Computed values

crystal, space group, functional, N(EF) [per eV per atom]
GaPt6Sn, I-42m, r²SCAN, 0.50
In3IrSr, P21/m, r²SCAN, 0.44
Ca2CuGeSi2, Fmmm, r²SCAN, 0.13
AgGa2Nb, P4/mmm, r²SCAN, 0.23
HHgPd3, Pm-3m, r²SCAN, 0.61
Cr2FeNi, Pmmm, r²SCAN, 0.59
LaNiPtZn, R3m, r²SCAN, 0.46
AgPdPt2, R-3m, r²SCAN, 0.92
AuBaSn2, C2/c, r²SCAN, 0.36
BaRhGe3, I4mm, r²SCAN, 0.35
BaRh3BAs, Cmcm, r²SCAN, 0.26
MgScZn4, F-43m, r²SCAN, 0.33
BiGeY, Cmcm, r2SCAN+rVV10, 0.31
MnRh9V2, P4/mmm, r²SCAN, 0.75
Ba2NiO6Re, Fm-3m, r2SCAN+U, 0.49
Y2Co4AlGe3, P-4m2, r²SCAN, 0.71